compound	symmetry	system	theory	mean distance to the nearest neighbour [Å]	distance between the film's outermost nuclei [Å]	shortest distance between two atoms [Å]
SrMg2Rh2 intermetallic	No. 127	(100)-oriented surface, slab thickness = 11.6 Å	r2SCAN	2.682	9.825	2.569